According to r2SCAN, BaPtGe3 (I4mm) has a conventional cell volume (10 atoms) of 216.6 Å³.
At the PBE level, TlSb (Fm-3m) shows a conventional cell volume (Z = 4) of 247.8 Å³.